Computed values

When As3Sr5 (space group P63/mcm) is calculated with r2SCAN+rVV10, the enthalpy of formation is -1.29 eV per atom.
We ran DFT-r2SCAN on Ga5Nd2O12Sm (space group I41/acd) and found that its enthalpy of formation is -2.75 eV per atom.
When Cd3I3Sb (space group Pm-3m) is calculated with DFT-HSE06, the enthalpy of formation is -0.39 eV per atom.
When Co2Ni2Pt3 (space group R3m) is calculated with DFT-PBEsol, the enthalpy of formation is 0.02 eV per atom.
We ran optPBE-vdW on Au2HPS4 (space group P1) and found that its enthalpy of formation is -0.18 eV per atom.
When AlSe (aluminium monoselenide) (space group R3m) is calculated with DFT-r2SCAN (remark: doubtful: it includes the strain energy of another functional's geometry), the enthalpy of formation is -0.84 eV per atom.
We ran DFT-r2SCAN on Sr3Ag4Al2 (space group C2/m) and found that its enthalpy of formation is -0.26 eV per atom.
We ran r2SCAN+rVV10 on Cu2SiTe4Tl2 (space group Ibam) and found that its enthalpy of formation is -0.17 eV per atom.